Computed values

crystal, symmetry, system, functional, "single-grain lattice thermal conductivity κ_l (a axis, 100 nm grain) [W/(m K)]", phonon thermal conductivity in the b direction inside one 100 nm grain [W/(m K)], κ_L ∥ c (within one 100 nm grain) [W/(m K)]
Cl1 Pr1 Te1, "P4/nmm, No. 129", for T = 600 K, r²SCAN+rVV10, 2.1, 2.1, 1.5